Simulation summary

According to HSE06 + spin-orbit coupling, electrons in the conduction band of GeAsP (space group P2₁) has a Seebeck coefficient (1e+18 cm⁻³ doping, 600 K) of -535 uV/K, a Seebeck coefficient (1e+19 cm⁻³ doping, 600 K) of -339 uV/K, a Seebeck coefficient (1e+20 cm⁻³ doping, 600 K) of -160 uV/K and a Seebeck coefficient (1e+21 cm⁻³ doping, 600 K) of -58 uV/K.